At the DFT-r2SCAN level, Hf1 Sc1 Zr3 in Cm ((001)-plane biaxial strain: +1.6%) shows a volume of 23.6 Å³ per atom.
At the r2SCAN+rVV10 level, S3 Sn1 U1 in Pnma shows a formation energy of -1.22 eV per atom.
At the DFT-r2SCAN level, Ba3LaAu4 in P4/mmm shows a states at Fermi level with spin-orbit coupling of 0.77 per eV per atom.
At the rVV10 level, C2H6IP in Pbca shows a formation energy of -0.25 eV per atom.
According to r2SCAN+U, Al1 Ga1 Mn1 O4 in Cmcm (at a temperature of 600 K) has a lattice thermal conductivity (a) of 5.4 W/(m K), a lattice thermal conductivity (b) of 4.8 W/(m K) and a lattice thermal conductivity (c) of 10 W/(m K).
According to r2SCAN+rVV10, AgCdInS3 in Cm has an energy above hull of 20 meV/atom, a cohesive energy of 3.34 eV/atom and a density of 4.86 g/cm³.
At the r2SCAN0 level, Cd1 Cs2 Ge3 Se8 in P2_12_12_1 shows a theoretical least direct gap of 3.53 eV. Experimentally, it has a band gap of 2.49 eV (orthorhombic).
According to DFT-r2SCAN, Mg4CdZnSe6 in P2/m has a volume of 20.7 Å³ per atom.